GaCuRu (P4/nmm, No. 129) by DFT-HSE06 -> conventional cell volume (6 atoms) 79.34 Å³
BaSrAl8 (Cmmm) by DFT-PBEsol -> conventional cell volume 447.6 Å³, number of atoms in the cell 20